First-principles data

compound, space group, case, method, remark, defect formation energy at mid-gap [eV]
zincblende indium(III) nitride, -, "point defect O_N, chemical potentials set by the host's decomposition products", r2SCAN with HSE06 band edges, "further charges may be stable; Its formation energy is below zero at every Fermi level, so either the crystal takes up this defect in bulk, or a competing phase that would limit it isn't listed", -1.05
BT2, "Pnma, #62", "point defect N_O, growth environment most conducive to this defect, lattice site 4c (0.33, 0.25, 0.07)", r2SCAN with HSE06 band edges, further charges may be stable, 2.09
rhombohedral samarium oxide fluoride, -, "point defect V_F, growth conditions most conducive to defect formation", r2SCAN with HSE06 band edges, further charges may be stable, -1.14
aktashite (Cu6Hg3As4S12), -, "point defect Se_As, 9b position, fractional coordinates 0.17, 0.12, 0.99, optimal growth conditions for forming the defect", r2SCAN with HSE06 band edges, further charges may be stable, 1.73
As2O5, P41212, "C on O's site, site 8b at 0.02 0.76 0.67, in equilibrium with the phases into which the crystal would decompose", r2SCAN with HSE06 band edges, further charges may be stable, 4.67
Na4MgTeO6, "C2, #5", "point defect O_i, growth conditions most conducive to defect formation", r2SCAN with HSE06 band edges, -, 2.71
thortveitite-type YDS, -, "point defect Ni_Y, growth conditions most conducive to defect formation", r2SCAN with HSE06 band edges, -, 0.69
SrSnO3, Cmcm, "N on O's site, site 8f at 0 0.37 0.55, in the growth that favours it most", r2SCAN with HSE06 band edges, further charges may be stable, 2.91
Mg4Nb2O9, P-3c1, "Dy on Mg's site, site 4d at 1/3 2/3 0.31, in the growth that favours it most", r2SCAN with HSE06 band edges, further charges may be stable, 0.06
BaCa5Te6, "C2/m, #12", "point defect La_Ba, growth conditions most conducive to defect formation", r2SCAN+rVV10 with HSE06 band edges, further charges may be stable, -0.94
Sr2B5O9(OH)·H2O, "P1, #1", "point defect V_O, 1a site at x = 0.44, y = 0.85, z = 0.92, growth conditions giving the lowest defect formation energy", r2SCAN with HSE06 band edges, further charges may be stable, 4.16
Mg2GaPN4, "Pmn2_1, #31", "point defect N_i, growth conditions most conducive to defect formation", r2SCAN with HSE06 band edges, -, 3.57
zinc aluminate spinel, "Fd-3m, #227", "point defect Mg_Al, growth conditions most conducive to defect formation", r2SCAN with HSE06 band edges, further charges may be stable, -0.13
aluminium molybdate, "Pbcn, #60", "point defect H_i, growth conditions most conducive to defect formation", r2SCAN with HSE06 band edges, -, 0.42
HgCd7Te8, "F-43m, #216", "point defect Li_Cd, 24g site at (0.0, 0.25, 0.25), under growth conditions most favorable to the defect", r2SCAN+rVV10 with HSE06 band edges, -, 0.25
magnesium selenite, "Pnma, #62", "point defect Sc_Mg, growth conditions most conducive to defect formation", r2SCAN with HSE06 band edges, -, 1.54
KLi2AsSe4, "I-42m, #121", "point defect F_Se, growth conditions most conducive to defect formation", r2SCAN+rVV10 with HSE06 band edges, -, 1.55
GaAl3N4, "P-43m, #215", "point defect H_i, growth conditions most conducive to defect formation", r2SCAN with HSE06 band edges, -, 1.98
skutterudite Co2Ge3S3, "R-3, #148", "point defect H_i, growth conditions most conducive to defect formation", r2SCAN with HSE06 band edges, -, 1.01
Bi3In4S10, "P-1, #2", "point defect Se_S, Wyckoff 2i, x = 0.37, y = 0.52, z = 0.9, growth conditions giving the defect its lowest formation energy", r2SCAN with HSE06 band edges, -, -0.01
Zn8Se7S, "F-43m, #216", "point defect V_S, growth conditions most conducive to defect formation", r2SCAN with HSE06 band edges, -, 1.76
bismuth diselenide, "C2/m, #12", "point defect S_Se, Wyckoff 4i, x = 0.31, y = 0, z = 0.38, growth conditions giving the defect its lowest formation energy", r2SCAN+rVV10 with HSE06 band edges, -, 0.03
Ge7Si25, P1, "In on Ge's site, site 1a at 1.0 0.99 0.25, in the growth that favours it most", r2SCAN with HSE06 band edges, -, 1.07
Ba2SrTeO6, R-3, "interstitial O, in the growth that favours it most", r2SCAN with HSE06 band edges, -, 2.42
ZnC2O4, P21/c, "N on O's site, site 4e at 0.2 0.2 0.82, in the growth that favours it most", r2SCAN with HSE06 band edges, further charges may be stable, 2.46
α-molybdic oxide, "Pnma, #62", "point defect Cr_Mo, chemical potentials set by the host's decomposition products", r2SCAN+rVV10 with HSE06 band edges, -, 1.44
SrCuInS3, "P2_1/m, #11", "point defect V_S, Wyckoff site 2e at 0.78, 0.25, 0.47, growth conditions giving the lowest defect formation energy", r2SCAN with HSE06 band edges, -, 1.71
CuPt-ordered GaAlAs2, R3m, "C on As's site, site 3a at 0 0 0.12, in the growth that favours it most", r2SCAN with HSE06 band edges, -, 1.09
tetradymite (Bi2Te2S), -, "point defect Sn_Bi, growth conditions most conducive to defect formation", r2SCAN+rVV10 with HSE06 band edges, further charges may be stable, 0.43
MgGeTe2, "R-3m, #166", "point defect Li_Mg, growth conditions most conducive to defect formation", r2SCAN+rVV10 with HSE06 band edges, "Its formation energy is below zero at every Fermi level, so either the crystal takes up this defect in bulk, or a competing phase that would limit it isn't listed", -0.52
Cu2Ga2Te3S, "C2, #5", "point defect F_S, growth conditions most conducive to defect formation", r2SCAN+rVV10 with HSE06 band edges, -, 1.88
Cu2BeSiTe4, "I-42m, #121", "point defect Si_Be, growth conditions most conducive to defect formation", r2SCAN+rVV10 with HSE06 band edges, -, 1.43